We ran TPSS on body-centered cubic Nb and found that its conventional cell volume (2 atoms) is 35.74 Å³ and its volume per atom is 17.87 Å³. We ran r²SCAN+D3(BJ) on monoclinic GaBr2I (C2/m) and found that its unit cell volume is 487.0 Å³ and its number of formula units Z is 4. When rhombohedral TaMoCN (R3m) is calculated with PET-OMAD-S (machine-learned potential), the unit cell volume (hexagonal axes) is 126.5 Å³, the number of atoms in the cell is 12 and the volume per atom is 10.54 Å³. We ran optB88-vdW on orthorhombic Cu2HgSnSe2Te2 (Fmm2) and found that its cell volume is 931.6 Å³ and its number of atoms in the cell is 32. When monoclinic TiF3 (C2/c) is calculated with r²SCAN+U, the volume of the unit cell (16 atoms) is 221.1 Å³. When cubic TiPdNiGa (F-43m) is calculated with GGA-PBEsol, the unit cell volume is 216.9 Å³, the number of atoms in the cell is 16 and the volume per atom is 13.56 Å³. When rhombohedral ScY2P (R-3m) is calculated with GGA-PBEsol, the unit cell volume (hexagonal axes) is 318.1 Å³, the number of formula units Z is 3 and the volume per atom is 26.51 Å³. We ran MS-PBEl on tetragonal ZrNi2P2 (I4/mmm) and found that its cell volume V is 128.7 Å³ and its number of formula units Z is 2. When monoclinic CsReBr2Cl2 (C2/c) is calculated with r²SCAN+rVV10, the cell volume V (Z = 4) is 731.3 Å³. We ran MACE-MPA-0+D3(BJ) (machine-learned potential) on monoclinic BeCuGaSe3 (Cc) and found that its conventional cell volume is 479.8 Å³ and its number of formula units Z is 4. When NbAlN2 (P3m1) is calculated with PET-OMat-S (machine-learned potential), the unit cell volume (Z = 1) is 48.19 Å³. We ran GGA-PBEsol on orthorhombic Ca3GeS4 (Pmm2) and found that its unit cell volume (8 atoms) is 174.6 Å³. We ran PET-MAD-S 1.6 (machine-learned potential) on cubic Ta (Im-3m) and found that its unit-cell volume is 36.26 Å³ and its number of atoms in the cell is 2. When rhombohedral Ca2PtNi3 (R-3m) is calculated with MACE-MPA-0 (machine-learned potential), the unit cell volume (hexagonal axes) is 292.8 Å³ and the number of formula units Z is 3. When rhombohedral Li3SbS3 (R-3) is calculated with GGA-PBEsol, the unit-cell volume (hexagonal axes, 42 atoms) is 830.0 Å³ and the volume per atom is 19.76 Å³. We ran r²SCAN on Co3Ga2SnGe (C2/c) and found that its volume of the conventional unit cell is 391.6 Å³, its number of atoms in the cell is 28 and its volume per atom is 13.98 Å³.